First-principles data

Calculations on a hafnium dopant on a tungsten site (Hf<sub>W</sub>) in Fe<sub>3</sub>W<sub>2</sub>Si in P6<sub>3</sub>/mmc (8.33% Hf) with DFT (PBEsol) yield an a of 4.714 Å, a c-axis lattice parameter of 7.587 Å, an average nearest-neighbor distance at the 16-coordinate dopant site of 2.807 Å and a volume change per atom of 1.108 %. Calculations on SnCu3O4 in Pc with DFT (PBEsol) yield an a of 5.494 Å, a b-axis lattice constant of 6.345 Å, a c-axis lattice parameter of 5.907 Å, a theoretical density of 6.395 g cm⁻³, an average nearest-neighbour interatomic distance of 1.943 Å and a β (conventional cell) of 109.7 degrees.